Simulation summary

At the r2SCAN+rVV10 level, AlGeTe in R-3m shows a vibrational entropy at 50 K of 15.6 J/(mol K), a vibrational entropy at 100 K of 38.7 J/(mol K), a vibrational entropy at 200 K of 75.9 J/(mol K), a vibrational entropy at 298 K of 102.0 J/(mol K), a vibrational entropy at 600 K of 151.8 J/(mol K) and a vibrational entropy at 1000 K of 189.6 J/(mol K).